r2SCAN gives Ge4 O9 Sn1 (C2) a maximum phonon frequency of 988 cm⁻¹, a frequency of the uppermost LO branch as q → 0 of 988 cm⁻¹, a phonon band centre of 398 cm⁻¹, an equivalent Debye temperature for the first phonon frequency moment of 764 K, a largest phonon band gap of 66 cm⁻¹ and a zero-point vibrational energy (ZPVE) of 74.1 meV/atom.

r2SCAN predicts that CaCu3O4 (Cmmm) has a maximum phonon frequency of 645 cm⁻¹, a frequency of the uppermost LO branch as q → 0 of 645 cm⁻¹, a phonon band centre of 301 cm⁻¹, an equivalent Debye temperature for the first phonon frequency moment of 578 K, a largest phonon band gap of 0 cm⁻¹ and a zero-point vibrational energy (ZPVE) of 56.1 meV/atom.

r2SCAN gives Ag2 Cr2 Ge1 S6 (C2/m) a maximum phonon frequency of 409 cm⁻¹, a frequency of the uppermost LO branch as q → 0 of 409 cm⁻¹, a phonon band centre of 224 cm⁻¹, an equivalent Debye temperature for the first phonon frequency moment of 429 K, a largest phonon band gap of 0 cm⁻¹ and a zero-point vibrational energy (ZPVE) of 41.6 meV/atom.

r2SCAN predicts that Cs1 Dy1 Mo2 O8 (P2/c) has a maximum phonon frequency of 970 cm⁻¹, a phonon band centre of 356 cm⁻¹, an equivalent Debye temperature for the first phonon frequency moment of 683 K, a largest phonon band gap of 240 cm⁻¹, a zero-point vibrational energy (ZPVE) of 66.2 meV/atom and a constant-volume specific heat (Cv, 298 K) of 0.370 J g⁻¹ K⁻¹.

r²SCAN+U gives Nb1 O7 V2 (Pa-3) (remark: has imaginary modes; may be too low, without LO-TO splitting) a maximum phonon frequency of 934 cm⁻¹.

r2SCAN predicts that bismuth scandate (BiScO3) (Pnma) has a maximum phonon frequency of 622 cm⁻¹, a frequency of the uppermost LO branch as q → 0 of 622 cm⁻¹, a phonon band centre of 289 cm⁻¹, an equivalent Debye temperature for the first phonon frequency moment of 555 K, a largest phonon band gap of 57 cm⁻¹ and a zero-point vibrational energy (ZPVE) of 53.8 meV/atom.

r²SCAN+U predicts that Cr1 In2 O6 V1 (R3) has a maximum phonon frequency of 657 cm⁻¹, a frequency of the uppermost LO branch as q → 0 of 646 cm⁻¹, a phonon band centre of 358 cm⁻¹, an equivalent Debye temperature for the first phonon frequency moment of 687 K, a largest phonon band gap of 24 cm⁻¹ and a zero-point vibrational energy (ZPVE) of 66.6 meV/atom.

r2SCAN gives Ba1 F22 Ru2 Xe5 (Fmmm) a maximum phonon frequency of 689 cm⁻¹ and a frequency of the uppermost LO branch as q → 0 of 687 cm⁻¹.

r2SCAN predicts that N3 Sc2 Y1 (Immm) has a maximum phonon frequency of 665 cm⁻¹, a frequency of the uppermost LO branch as q → 0 of 631 cm⁻¹, a phonon band centre of 341 cm⁻¹, an equivalent Debye temperature for the first phonon frequency moment of 655 K, a largest phonon band gap of 0 cm⁻¹ and a zero-point vibrational energy (ZPVE) of 63.5 meV/atom.

r²SCAN+rVV10 gives Ag1 Al1 Te4 Zn2 (I-42m) a maximum phonon frequency of 330 cm⁻¹, a frequency of the uppermost LO branch as q → 0 of 330 cm⁻¹, a phonon band centre of 137 cm⁻¹, an equivalent Debye temperature for the first phonon frequency moment of 262 K, a largest phonon band gap of 114 cm⁻¹ and a zero-point vibrational energy (ZPVE) of 25.4 meV/atom.

r2SCAN predicts that Ca2 F1 P1 (Pmmn) has a maximum phonon frequency of 391 cm⁻¹, a frequency of the uppermost LO branch as q → 0 of 391 cm⁻¹, a phonon band centre of 210 cm⁻¹, an equivalent Debye temperature for the first phonon frequency moment of 403 K, a largest phonon band gap of 0 cm⁻¹ and a zero-point vibrational energy (ZPVE) of 39.1 meV/atom.

r2SCAN gives Sc8 Te1 (P-62m) a maximum phonon frequency of 256 cm⁻¹, a phonon band centre of 165 cm⁻¹, an equivalent Debye temperature for the first phonon frequency moment of 317 K, a largest phonon band gap of 0 cm⁻¹, a zero-point vibrational energy (ZPVE) of 30.7 meV/atom and a constant-volume specific heat (Cv, 298 K) of 0.435 J g⁻¹ K⁻¹.

r2SCAN gives SrCa3IrO6 (C2) (remark: may be too low, without LO-TO splitting) a maximum phonon frequency of 637 cm⁻¹.

r²SCAN+rVV10 predicts that Ba2 Bi2 O1 Sr2 (I4/mmm) has a maximum phonon frequency of 346 cm⁻¹, a frequency of the uppermost LO branch as q → 0 of 284 cm⁻¹, a phonon band centre of 110 cm⁻¹, an equivalent Debye temperature for the first phonon frequency moment of 212 K, a largest phonon band gap of 0 cm⁻¹ and a zero-point vibrational energy (ZPVE) of 20.5 meV/atom.

r2SCAN gives 3R-CuRhO2 a maximum phonon frequency of 720 cm⁻¹, a frequency of the uppermost LO branch as q → 0 of 720 cm⁻¹, a phonon band centre of 372 cm⁻¹, an equivalent Debye temperature for the first phonon frequency moment of 713 K, a largest phonon band gap of 80 cm⁻¹ and a zero-point vibrational energy (ZPVE) of 69.1 meV/atom.

r2SCAN predicts that Sr2BiIn3O8 (R3m) has a maximum phonon frequency of 595 cm⁻¹, a frequency of the uppermost LO branch as q → 0 of 595 cm⁻¹, a phonon band centre of 281 cm⁻¹, an equivalent Debye temperature for the first phonon frequency moment of 539 K, a largest phonon band gap of 6 cm⁻¹ and a zero-point vibrational energy (ZPVE) of 52.2 meV/atom.

r2SCAN predicts that alpha-neodymium metaborate has a maximum phonon frequency of 1570 cm⁻¹, a frequency of the uppermost LO branch as q → 0 of 1570 cm⁻¹, a phonon band centre of 603 cm⁻¹, an equivalent Debye temperature for the first phonon frequency moment of 1157 K, a largest phonon band gap of 42 cm⁻¹ and a zero-point vibrational energy (ZPVE) of 112.2 meV/atom.

r2SCAN gives cubic dititanium carbide a maximum phonon frequency of 721 cm⁻¹, a phonon band centre of 379 cm⁻¹, an equivalent Debye temperature for the first phonon frequency moment of 728 K, a largest phonon band gap of 213 cm⁻¹, a zero-point vibrational energy (ZPVE) of 70.6 meV/atom and a constant-volume specific heat (Cv, 298 K) of 0.520 J g⁻¹ K⁻¹.

r2SCAN gives AgCu2F6 (C2/m) (remark: may be too low, without LO-TO splitting) a maximum phonon frequency of 479 cm⁻¹.

r²SCAN+U+rVV10 gives TlFeBr3 (Pnma) a maximum phonon frequency of 229 cm⁻¹, a frequency of the uppermost LO branch as q → 0 of 229 cm⁻¹, a phonon band centre of 99 cm⁻¹, an equivalent Debye temperature for the first phonon frequency moment of 191 K, a largest phonon band gap of 16 cm⁻¹ and a zero-point vibrational energy (ZPVE) of 18.5 meV/atom.

r²SCAN+rVV10 predicts that Pt1 S4 Sn1 (C2/m) has a maximum phonon frequency of 345 cm⁻¹, a phonon band centre of 235 cm⁻¹, an equivalent Debye temperature for the first phonon frequency moment of 452 K, a largest phonon band gap of 26 cm⁻¹, a zero-point vibrational energy (ZPVE) of 43.8 meV/atom and a constant-volume specific heat (Cv, 298 K) of 0.300 J g⁻¹ K⁻¹.

r2SCAN gives L10 iron palladium a maximum phonon frequency of 259 cm⁻¹, a phonon band centre of 163 cm⁻¹, an equivalent Debye temperature for the first phonon frequency moment of 313 K, a largest phonon band gap of 0 cm⁻¹, a zero-point vibrational energy (ZPVE) of 30.4 meV/atom and a constant-volume specific heat (Cv, 298 K) of 0.291 J g⁻¹ K⁻¹.

r2SCAN predicts that Bi1 In1 O4 (P2/c) (remark: may be too low, without LO-TO splitting) has a maximum phonon frequency of 684 cm⁻¹.

r2SCAN predicts that Mg2 O8 Ti3 (C2/m) has a maximum phonon frequency of 773 cm⁻¹, a frequency of the uppermost LO branch as q → 0 of 773 cm⁻¹, a phonon band centre of 388 cm⁻¹, an equivalent Debye temperature for the first phonon frequency moment of 745 K, a largest phonon band gap of 0 cm⁻¹ and a zero-point vibrational energy (ZPVE) of 72.2 meV/atom.

r²SCAN+rVV10 gives KYGeS4 (P21) a maximum phonon frequency of 448 cm⁻¹, a frequency of the uppermost LO branch as q → 0 of 448 cm⁻¹, a phonon band centre of 200 cm⁻¹, an equivalent Debye temperature for the first phonon frequency moment of 383 K, a largest phonon band gap of 79 cm⁻¹ and a zero-point vibrational energy (ZPVE) of 37.1 meV/atom.

r2SCAN predicts that barium iodate (Ba(IO3)2) (C2/c) has a maximum phonon frequency of 823 cm⁻¹, a frequency of the uppermost LO branch as q → 0 of 822 cm⁻¹, a phonon band centre of 319 cm⁻¹, an equivalent Debye temperature for the first phonon frequency moment of 613 K, a largest phonon band gap of 311 cm⁻¹ and a zero-point vibrational energy (ZPVE) of 59.4 meV/atom.

r²SCAN+rVV10 predicts that zirconium nitride iodide (ZrNI) (R-3m) has a maximum phonon frequency of 666 cm⁻¹, a frequency of the uppermost LO branch as q → 0 of 666 cm⁻¹, a phonon band centre of 272 cm⁻¹, an equivalent Debye temperature for the first phonon frequency moment of 523 K, a largest phonon band gap of 61 cm⁻¹ and a zero-point vibrational energy (ZPVE) of 50.7 meV/atom.

r2SCAN predicts that CaMgGe (Pnma) (remark: may be too low, without LO-TO splitting) has a maximum phonon frequency of 289 cm⁻¹.

r²SCAN+rVV10 gives hafnium trisulfide (HfS3) (P21/m) a maximum phonon frequency of 540 cm⁻¹, a phonon band centre of 231 cm⁻¹, an equivalent Debye temperature for the first phonon frequency moment of 442 K, a largest phonon band gap of 171 cm⁻¹, a zero-point vibrational energy (ZPVE) of 42.9 meV/atom and a constant-volume specific heat (Cv, 298 K) of 0.322 J g⁻¹ K⁻¹.

r2SCAN gives Cr3 Rh1 (Pm-3n) a maximum phonon frequency of 277 cm⁻¹, a phonon band centre of 188 cm⁻¹, an equivalent Debye temperature for the first phonon frequency moment of 360 K, a largest phonon band gap of 0 cm⁻¹, a zero-point vibrational energy (ZPVE) of 34.9 meV/atom and a constant-volume specific heat (Cv, 298 K) of 0.358 J g⁻¹ K⁻¹. As measured, it has a Debye temperature of 460 K (β A15).

r²SCAN+U gives Ag2CrF6 (P-1) (remark: may be too low, without LO-TO splitting) a maximum phonon frequency of 605 cm⁻¹.

r2SCAN gives Al1 Cr4 Cu1 Se8 (F-43m) a maximum phonon frequency of 348 cm⁻¹, a frequency of the uppermost LO branch as q → 0 of 346 cm⁻¹, a phonon band centre of 187 cm⁻¹, an equivalent Debye temperature for the first phonon frequency moment of 359 K, a largest phonon band gap of 31 cm⁻¹ and a zero-point vibrational energy (ZPVE) of 34.8 meV/atom.